First-principles data

| Compound | Space group | Theory | Result |
|---|---|---|---|
| ZrVN2 | R-3m | PET-OMat-S (machine-learned potential) | cell volume (hexagonal axes) 126.5 Å³; number of atoms in the cell 12 |
| RbNaTa4O12 | F-43m | PBE | conventional cell volume (72 atoms) 1180 Å³ |